Crystal; Symmetry; Functional; Remark; Net magnetic moment [μB per formula unit]
PuAu2Si2; No. 139; r²SCAN; -; 0.00
Rb2Mo2O7; No. 64; r²SCAN; -; 0.00
CaGaO(BO3); No. 37; r²SCAN; -; 0.00
LiMgZnCoMn2O8; No. 78; r²SCAN+U; the magnetic order is undecided; 6.00